Computed values

Within HSE06+SOC, InTeS [P21/c] is found to have an intrinsic thermopower at 300 K of -125 μV/K, an intrinsic thermopower at 600 K of -30 μV/K and an intrinsic thermopower at 900 K of -15 μV/K. hexagonal InN was studied in r2SCAN+SOC (remark: The undoped crystal's own electrons and holes change the coefficient by 10 μV/K or more up to 10¹⁹ per cm³ at 300 K, up to 10²⁰ at 600 K and up to 10²⁰ at 900 K, and the second set's often at heavier doping and lower temperature too. Those values, of which some even have their sign reversed, hang on the gap, and on giving electrons and holes the same relaxation time. r2SCAN usually makes a gap too narrow. HSE06 gives these bands a gap of 0.68 eV), where its undoped a-axis Seebeck coefficient at 300 K equals -100 μV/K, its undoped a-axis Seebeck coefficient at 600 K equals -87 μV/K, its undoped a-axis Seebeck coefficient at 900 K equals -81 μV/K, its intrinsic Seebeck coefficient along the c axis at 300 K equals -106 μV/K, its intrinsic Seebeck coefficient along the c axis at 600 K equals -94 μV/K and its intrinsic Seebeck coefficient along the c axis at 900 K equals -87 μV/K. Within HSE06+SOC, GeSe2 [Ibam] is found to have an intrinsic thermopower at 900 K of -480 μV/K. Zn2Sn2As3P [C2] was studied in HSE06+SOC, where its intrinsic thermopower at 600 K equals -541 μV/K and its intrinsic thermopower at 900 K equals -347 μV/K. SiTe2 [P21/c] was studied in r2SCAN+SOC (remark: The undoped crystal's own electrons and holes change the coefficient by 10 μV/K or more up to 10¹⁸ per cm³ at 900 K, and the second set's often at heavier doping and lower temperature too. Those values hang on the gap, and on giving electrons and holes the same relaxation time. r2SCAN usually makes a gap too narrow. HSE06 gives these bands a gap of 1.17 eV), where its intrinsic thermopower at 600 K equals -155 μV/K and its intrinsic thermopower at 900 K equals -161 μV/K. Y4N2Se2S [C2/m] was studied in r2SCAN+SOC, where its intrinsic thermopower at 900 K equals -93 μV/K. Within HSE06+SOC, In2Sn3S7 [P21/m] is found to have a Seebeck coefficient S of the undoped material in its most conductive direction at 600 K of -145 μV/K, a Seebeck coefficient S of the undoped material in its most conductive direction at 900 K of -64 μV/K, a Seebeck coefficient S of the undoped material at 600 K along the principal axis of lowest conductivity of -602 μV/K and a Seebeck coefficient S of the undoped material at 900 K along the principal axis of lowest conductivity of -409 μV/K. Within r2SCAN+SOC, AgBi2S3Cl [P21/m] (remark: The undoped crystal's own electrons and holes change the coefficient by 10 μV/K or more up to 10¹⁸ per cm³ at 600 K and up to 10¹⁹ at 900 K, and the second set's often at heavier doping and lower temperature too. Those values hang on the gap, and on giving electrons and holes the same relaxation time. r2SCAN usually makes a gap too narrow. HSE06 gives these bands a gap of 1.16 eV) is found to have an intrinsic thermopower at 600 K of 33 μV/K and an intrinsic thermopower at 900 K of 90 μV/K. Within r2SCAN+SOC, NbO2 [I41/a] (remark: The undoped crystal's own electrons and holes change the coefficient by 10 μV/K or more up to 10¹⁹ per cm³ at 600 K and up to 10²⁰ at 900 K, and the second set's often at heavier doping and lower temperature too. Those values, of which some even have their sign reversed, hang on the gap, and on giving electrons and holes the same relaxation time. r2SCAN usually makes a gap too narrow. HSE06 gives these bands a gap of 1.27 eV) is found to have an undoped a-axis Seebeck coefficient at 300 K of -877 μV/K, an undoped a-axis Seebeck coefficient at 600 K of -502 μV/K, an undoped a-axis Seebeck coefficient at 900 K of -367 μV/K, an intrinsic Seebeck coefficient along the c axis at 300 K of 136 μV/K, an intrinsic Seebeck coefficient along the c axis at 600 K of 7 μV/K and an intrinsic Seebeck coefficient along the c axis at 900 K of -40 μV/K. ordered Mg0.5Hg0.5Se [Pmn21] was studied in r2SCAN+SOC (remark: The undoped crystal's own electrons and holes change the coefficient by 10 μV/K or more up to 10¹⁸ per cm³ at 900 K, and the second set's often at heavier doping and lower temperature too. Those values hang on the gap, and on giving electrons and holes the same relaxation time. r2SCAN usually makes a gap too narrow. HSE06 gives these bands a gap of 1.28 eV), where its intrinsic thermopower at 600 K equals -485 μV/K and its intrinsic thermopower at 900 K equals -350 μV/K. ordered HgGeAs0.5P1.5 [C2] was studied in r2SCAN+SOC (remark: The undoped crystal's own electrons and holes change the coefficient by 10 μV/K or more up to 10¹⁸ per cm³ at 300 K, up to 10¹⁹ at 600 K and up to 10¹⁹ at 900 K, and the second set's often at heavier doping and lower temperature too. Those values, of which some even have their sign reversed, hang on the gap, and on giving electrons and holes the same relaxation time. r2SCAN usually makes a gap too narrow. HSE06 gives these bands a gap of 0.49 eV), where its Seebeck coefficient S of the undoped material at 300 K along the principal axis of lowest conductivity equals -153 μV/K, its Seebeck coefficient S of the undoped material at 600 K along the principal axis of lowest conductivity equals -94 μV/K and its Seebeck coefficient S of the undoped material at 900 K along the principal axis of lowest conductivity equals -74 μV/K. Within HSE06, TmAgSn [P63mc] is found to have an intrinsic thermopower at 300 K of -11 μV/K, an intrinsic thermopower at 600 K of -21 μV/K and an intrinsic thermopower at 900 K of -28 μV/K. BaRh2Si9 [C2/c] was studied in r2SCAN+SOC (remark: The undoped crystal's own electrons and holes change the coefficient by 10 μV/K or more up to 10¹⁹ per cm³ at 300 K, up to 10²⁰ at 600 K and up to 10²⁰ at 900 K, and the second set's often at heavier doping and lower temperature too. Those values hang on the gap, and on giving electrons and holes the same relaxation time. HSE06 gives these bands a gap of 0.33 eV), where its Seebeck coefficient S of the undoped material at 300 K along the principal axis of lowest conductivity equals 87 μV/K, its Seebeck coefficient S of the undoped material at 600 K along the principal axis of lowest conductivity equals -1 μV/K and its Seebeck coefficient S of the undoped material at 900 K along the principal axis of lowest conductivity equals -28 μV/K. Ag5BiSe4 [Immm] was studied in r2SCAN+SOC (remark: The undoped crystal's own electrons and holes change the coefficient by 10 μV/K or more up to 10¹⁹ per cm³ at 300 K, up to 10²⁰ at 600 K and up to 10²⁰ at 900 K, and the second set's often at heavier doping and lower temperature too. Those values, of which some even have their sign reversed, hang on the gap, and on giving electrons and holes the same relaxation time. r2SCAN usually makes a gap too narrow. HSE06 gives these bands a gap of 0.43 eV), where its intrinsic thermopower at 300 K equals -15 μV/K, its intrinsic thermopower at 600 K equals -6 μV/K and its intrinsic thermopower at 900 K equals -19 μV/K. Within r2SCAN+SOC, Sr2ZnZrS5 [Cmc21] (remark: The undoped crystal's own electrons and holes change the coefficient by 10 μV/K or more up to 10¹⁸ per cm³ at 900 K, and the second set's often at heavier doping and lower temperature too. Those values hang on the gap, and on giving electrons and holes the same relaxation time. r2SCAN usually makes a gap too narrow. HSE06 gives these bands a gap of 1.73 eV) is found to have an intrinsic thermopower at 600 K of -386 μV/K and an intrinsic thermopower at 900 K of -328 μV/K. ordered GeTe0.8Se0.2 [C2/m] was studied in HSE06+SOC, where its intrinsic thermopower at 600 K equals 146 μV/K.